First-principles data

* orthorhombic TlSrTaO<sub>4</sub> in Cmc2<sub>1</sub>: HSE06 magnetic moment 0.00 μB/formula unit
* tetragonal Ca<sub>2</sub>Sb in I4/mmm: r2SCAN total spin moment 0.00 μB per formula unit